Computed values

## In₂AlSb₂As [I4̄m2, #119]
LDA results
unit cell volume (12 atoms): 354.4 Å³

## K2La2Zr3O10 [I4/mmm]
CHGNet 0.3.0 (machine-learned potential) results
unit cell volume (Z = 2): 534.8 Å³

## AuI [P4₂/ncm, #138]
r²SCAN+rVV10 results
unit cell volume: 255.3 Å³
number of formula units Z: 4
volume per atom: 31.91 Å³

## ZrWNb₂ [Fm3̄m, #225]
PBEsol results
unit cell volume (Z = 4): 283.5 Å³